r2SCAN gives MnCu2SiS4 in #31 (at T = 600 K) a cubic anharmonic force as a percentage of the harmonic force at classical thermal displacements of 29, a 4ph percentage of the scattering rate of heat-carrying modes of 22 and a percentage of lattice thermal conductivity from wave-like tunnelling of 11.
r2SCAN predicts that SrAu4Al8Si in I4/mmm has a density of states at the Fermi level with spin-orbit coupling of 0.23 per eV per atom.
r2SCAN gives Hf3Nb3Sn2 in R32 (remark: metallic, and in good metals electrons carry most of the heat) a Pugh's ratio B/G of 7.04, a longitudinal wave velocity of 3.86 km/s, a vt of 1.33 km/s, an average sound velocity of 1.52 km/s, a Debye characteristic temperature of 166 K and a κ_min of 0.49 W m⁻¹ K⁻¹.
r2SCAN+SOC predicts that La4In3Ga in R-3m has a volume per atom of 29.9 Å^3/atom.
r2SCAN gives Pt2Sr2O7 in #227 (remark: metallic, and in good metals electrons carry most of the heat) a Pugh's ratio B/G of 2.26, a longitudinal wave velocity of 5.66 km/s, a vt of 2.99 km/s, an average sound velocity of 3.34 km/s, a Debye characteristic temperature of 422 K and a κ_min of 1.2 W m⁻¹ K⁻¹.
r2SCAN+U predicts that CoHfO3 in R-3 has a largest atom-resolved magnetic moment of 2.62 μB, a net magnetization of 0.00 T and an E(lowest non-FM order) − E(FM) of -2 meV per magnetic atom.
r2SCAN predicts that N-site C paired with Al-site Be in wurtzite AlN has a metastable (3+/2+) charge transition level above the VBM of 0.43 eV, a metastable (2+/+) charge transition level above the VBM of 0.69 eV and a metastable (+/0) charge transition level above the VBM of 0.08 eV.
HSE06 gives NaFePO4F in #60 a calculated E_gap of 3.78 eV.
r2SCAN gives Ru2VTa in #123 a tantalum electric field gradient (Vzz) of 0.24 ×10²¹ V/m², a (Vxx − Vyy)/Vzz at the Ta site of 0.00, a magnitude of CQ(Ta) of 18.7 MHz, a frequency of the uppermost Ta NQR line of 4.01 MHz, a vanadium electric field gradient (Vzz) of 1.07 ×10²¹ V/m² and a (Vxx − Vyy)/Vzz at the V site of 0.00.
MACE-MPA-0 (machine-learned potential) gives ordered Si0.1Ge0.9 in #119 a min. optical phonon freq. at Γ (imag. as negative) of 66.36 cm^-1.
PET-OMat-S (machine-learned potential) predicts that Ga3ZnSr2 in #8 has an E_form of -0.44 eV per atom.
r2SCAN with HSE06 band edges gives N on O's site in HfGeO4 in I41/a (remark: further charges may be stable) a (3+/2+) charge transition level above the VBM of 0.98 eV, a (3+/2+) charge transition level below the CBM of 5.23 eV, a (2+/0) charge transition level above the VBM of 1.49 eV, a (2+/0) charge transition level below the CBM of 4.72 eV, a (0/-) charge transition level above the VBM of 2.36 eV and a (0/-) charge transition level below the CBM of 3.85 eV.
r2SCAN gives LaTeF in P63/mmc a Fröhlich coupling constant α for electrons of 1.18, a polaron binding energy for electrons of 33 meV, an e⁻ polaron eff. mass of 0.43 m_e, a Fröhlich α (holes) of 1.71, an Eb (hole polaron) of 48 meV and a polaron-renormalized hole effective mass of 1.3 m_e.
vdW-DF-cx gives NbKCsFrO4 in #82 (remark: doubtful) a directionally averaged hole effective mass (harmonic mean) of 4.661 m_e.
r2SCAN gives RuRh3Ba8O16 in #139 a N(EF) of 0.28 per eV per atom.
r2SCAN gives Na2NiH6 in Fm-3m a theoretical density of 2.12 g/cc, an E_hull (compound itself excluded from the hull) of -23 meV per atom and a cohesive energy of 2.56 eV per atom.
phonons alone in r2SCAN, at 300 K predicts that Mg5VRh6 in Cmmm has an electronic mean free path ℓ at room temperature from r²SCAN, with any spin–orbit coupling correction included of 12.6 nm and a resistivity due to phonon scattering at room temperature, calculated with the r2SCAN functional and any correction for spin-orbit interaction of 10.73 μΩ·cm.
r2SCAN predicts that AgPd2Y3 in #65 has an unscreened Drude plasma energy of 5.67 eV, a minimum Drude plasma frequency over polarization directions of 5.23 eV, a lowest plasmon energy of 10.91 eV, a plasmonic quality factor −ε1/ε2 at 633 nm of 0.54, an αs (opaque sample) of 39 % and a luminous transmittance T_lum for a 10 nm thin film of 50 %.
r2SCAN predicts that Ti-umbite (K2TiSi3O9·H2O) has a number of electrons in occupied 3p states per K atom of 6.0, a barycentre of the filled part of the K 3p band referenced to the valence band edge Ev of -10.97 eV, a number of electrons in occupied 3d states per Ti atom of 1.9, a barycentre of the filled part of the Ti 3d band referenced to the valence band edge Ev of -2.96 eV, a number of electrons in occupied 1s states per H atom of 0.4 and a barycentre of the filled part of the H 1s band referenced to the valence band edge Ev of -6.01 eV.
r2SCAN+rVV10 gives In3AsSe3 in Cm a vibrational free energy at 50 K of 24 meV per atom, a vibrational free energy at 100 K of 17 meV per atom, a vibrational free energy at 200 K of -9 meV per atom, a vibrational free energy at 298 K of -47 meV per atom, a vibrational free energy at 600 K of -205 meV per atom and a vibrational free energy at 1000 K of -475 meV per atom.
PBEsol+DMFT predicts that Pd2La3 in #139 has a calculated E_gap of 0.00 eV.
HSE06+D3 gives SbTeBr in #156 (at the lattice parameters of SbSeBr) a calculated E_gap of 1.24 eV.
HSE06 predicts that ordered Zn0.5Cd0.5Bi4 in #2 (remark: doubtful) has a DOS near EF (about ±0.2 eV) of 0.264 states/eV per atom.
r2SCAN gives RuSrO4 in #141 a largest sphere-integrated spin magnetic moment of 0.78 μB.
r2SCAN gives RuHf6As2 in #189 a dNN(Hf–Ru) of 2.61 Å and a dNN(Hf–As) of 2.84 Å.
r2SCAN+rVV10 with HSE06 band edges predicts that P-site Ge in ordered InAs0.25P0.75 in #215 (in the growth environment that most promotes this defect) has a defect formation energy at the valence band maximum (q = +2) of 1.84 eV, a defect formation energy at the valence band maximum (q = +1) of 1.36 eV, a defect formation energy at the valence band maximum (q = 0) of 1.09 eV and a defect formation energy at the valence band maximum (q = -1) of 1.30 eV.
r2SCAN+rVV10 gives ruthenium-99 Mössbauer spectra of AuRuSb6 in #12 a Ru Mössbauer isomer shift with respect to ruthenium metal of -0.48 mm/s, a signed quadrupole coupling constant (QCC) of Ru of 0.17 mm/s, a ruthenium electric field gradient (Vzz) of 2.22 ×10²¹ V/m² and a (Vxx − Vyy)/Vzz at the Ru site of 0.48.
PBEsol predicts that PbSi2Ge3 in #156 has a min. optical phonon freq. at Γ (imag. as negative) of 21.90 cm^-1.
r2SCAN+rVV10 predicts that BL CoPtTe4 has a normal interface stiffness (Knn) of 89.4 GPa/nm, an interlayer shear force constant per unit area of 26.4 GPa/nm and a z_min(upper-layer nuclei) − z_max(lower-layer nuclei) of 2.75 Å.
r2SCAN gives AuPd3O6 in #65 a reflectance at a wavelength of 450 nm of 42 %, a reflectance at a wavelength of 550 nm of 44 %, a reflectance at a wavelength of 633 nm of 43 % and a reflectance at a wavelength of 650 nm of 44 %.
HSE06 predicts that Pb2SeTe in R-3m has a theoretical density of 8.096 g/cc and a mean nearest-neighbour (NN) spacing of 3.137 Å.
r2SCAN predicts that Zr2MgC in #194 has a modulus of hydrostatic compression of 90.5 GPa.